Calculated properties

r²SCAN+U gives the rubidium barium chromium fluoride RbBa2Cr2F11 (I4/mmm, no. 139) a per-atom electron population of the occupied F(2p) states of 5.7 and a F 2p-band center vs. VBM (occupied states) of -3.45 eV.
r2SCAN predicts that the lanthanum hafnium nitride LaHf2N3 (P63mc, no. 186) has a compression modulus of 213 GPa.